| crystal | symmetry | theory | volume [Å3/atom] |
|---|---|---|---|
| Mg2Al2S3Te2 | P-3m1 | r2SCAN+D3(BJ) | 24 |
| LaMn10Si2 | C2 | r²SCAN | 15 |